GGA-PBE gives Co2Mg9Ca (P6/mmm, #191) a unit cell volume (Z = 1) of 267.0 Å³. GGA-PBEsol gives Al3FeSc4 (P4/mmm, #123) a cell volume V of 141.8 Å³ and a number of atoms in the cell of 8.